{"compound": "K4BaP2", "space_group": "R-3m", "method": "r²SCAN", "cell volume V (hexagonal axes, Z = 3) [Å³]": 695.7}
{"compound": "InGa2As2Sb", "space_group": "P3m1, no. 156", "method": "MACE-MPA-0 (machine-learned potential)", "volume of the conventional unit cell [Å³]": 167.5, "number of formula units Z": 1, "volume per atom [Å³]": 27.92}